Simulation summary

[r²SCAN+rVV10] orthorhombic RbTl4I5 in No. 71: average partial charge on rubidium by Bader partitioning = 0.81 e, average partial charge on thallium by Bader partitioning = 0.59 e, average partial charge on iodine by Bader partitioning = -0.64 e
[r2SCAN] La2Rh7 in P63/mmc: average partial charge on lanthanum by Bader partitioning = 1.51 e, average partial charge on rhodium by Bader partitioning = -0.43 e
[r²SCAN+rVV10] cubic Fr2YCuBr6 in No. 225: average partial charge on francium by Bader partitioning = 0.86 e, average partial charge on yttrium by Bader partitioning = 2.06 e, average partial charge on copper by Bader partitioning = 0.64 e, average partial charge on bromine by Bader partitioning = -0.74 e
[r²SCAN+U+rVV10] MoI3 in P63/mcm: average partial charge on molybdenum by Bader partitioning = 1.22 e, average partial charge on iodine by Bader partitioning = -0.41 e
[r2SCAN] Sr2Rh4SnBi3 in P-4m2: average partial charge on strontium by Bader partitioning = 1.42 e, average partial charge on rhodium by Bader partitioning = -0.78 e, average partial charge on tin by Bader partitioning = 0.25 e, average partial charge on bismuth by Bader partitioning = 0.01 e
[r2SCAN] tetragonal Y3Ir2Au in No. 123: average partial charge on yttrium by Bader partitioning = 1.70 e, average partial charge on iridium by Bader partitioning = -1.84 e, average partial charge on gold by Bader partitioning = -1.42 e
[r²SCAN+rVV10] monoclinic C7H5AgN4 in No. 14: average partial charge on silver by Bader partitioning = 0.65 e, average partial charge on carbon by Bader partitioning = 0.12 e, average partial charge on nitrogen by Bader partitioning = -0.45 e, average partial charge on hydrogen by Bader partitioning = 0.06 e
[r2SCAN] cubic BaPdGa in No. 198: average partial charge on barium by Bader partitioning = 1.24 e, average partial charge on palladium by Bader partitioning = -1.13 e, average partial charge on gallium by Bader partitioning = -0.11 e